r2SCAN+U+rVV10 gives Na2MnInCl6 (R3) an energy above the convex hull of 86 meV per atom, a density of states at the Fermi level of 0.04 per eV per atom, an unrenormalized Sommerfeld coefficient γ$_0$ of 1.0 mJ/(mol K²) and a D$_{calc}$ of 2.94 g/cm³. r2SCAN meta-GGA gives GaZnAg$_6$Ba$_2$ (R$\bar{3}$m, No. 166) an energy above the convex hull of 62 meV per atom, a cohesive energy of 2.75 eV per atom, a density of states at the Fermi level of 0.48 per eV per atom, an unrenormalized Sommerfeld coefficient γ$_0$ of 11.4 mJ/(mol K²) and a D$_{calc}$ of 7.06 g/cm³. r2SCAN meta-GGA gives Ga$_8$Eu$_3$ (Immm, No. 71) an energy above the convex hull of 0.0 meV per atom, a cohesive energy of 3.25 eV per atom, a density of states at the Fermi level of 0.59 per eV per atom, an unrenormalized Sommerfeld coefficient γ$_0$ of 15.3 mJ/(mol K²) and a D$_{calc}$ of 6.98 g/cm³. r2SCAN meta-GGA predicts that Nb$_7$SrO$_9$ (P4/mmm, No. 123) has an energy above the convex hull of 0.0 meV per atom, a cohesive energy of 6.76 eV per atom, a density of states at the Fermi level of 0.23 per eV per atom, an unrenormalized Sommerfeld coefficient γ$_0$ of 9.2 mJ/(mol K²) and a D$_{calc}$ of 6.77 g/cm³. PBEsol+DMFT predicts that MnAl (manganese aluminum) (Pm$\bar{3}$m, No. 221) (-1.5% uniaxial strain parallel to [111]) has an electronic specific-heat coefficient γ of 42.46 mJ/(mol K²). r2SCAN meta-GGA predicts that InHf$_2$B$_2$ (Cmmm, No. 65) has an energy above the convex hull of 112 meV per atom, a cohesive energy of 6.17 eV per atom, a density of states at the Fermi level of 0.29 per eV per atom, an unrenormalized Sommerfeld coefficient γ$_0$ of 3.40 mJ/(mol K²), a D$_{calc}$ of 11.06 g/cm³ and an energy of formation including the spin-orbit interaction of -0.672 eV per atom. r2SCAN meta-GGA gives Pt$_3$RhSc$_4$ (P4/mmm, No. 123) an energy above the convex hull of 18 meV per atom, a cohesive energy of 6.06 eV per atom, a density of states at the Fermi level of 0.53 per eV per atom, an unrenormalized Sommerfeld coefficient γ$_0$ of 9.92 mJ/(mol K²), a D$_{calc}$ of 10.33 g/cm³ and an energy of formation including the spin-orbit interaction of -1.221 eV per atom. r2SCAN, harmonic, at constant volume gives IrZn5 (P3m1) (element: Zn) a lattice specific heat at 298 K in the harmonic approximation (r2SCAN) of 143.4 J/(mol K).